DFT results

PET-OMAD-S (machine-learned potential) gives monoclinic Sn2GeSiO8 (space group C2/m, no. 12) a lowest optical phonon at the zone centre (negative if imaginary) of 121.4 cm⁻¹, a mean linear thermal expansion coefficient at 300 K of 4.680 10⁻⁶/K, a mean Grüneisen parameter at 300 K of 1.070, a heat capacity at constant pressure at 300 K of 213.0 J/(mol K) and an entropy at 298.15 K of 182.5 J/(mol K). DFT (PBEsol) predicts that In2GaAlP4 (space group P-4m2) has a lowest optical phonon at the zone centre (negative if imaginary) of 61.88 cm⁻¹, a mean linear thermal expansion coefficient at 300 K of 4.301 10⁻⁶/K, a mean Grüneisen parameter at 300 K of 0.606, a heat capacity at constant pressure at 300 K of 176.24 J/(mol K) and an entropy at 298.15 K of 224.40 J/(mol K).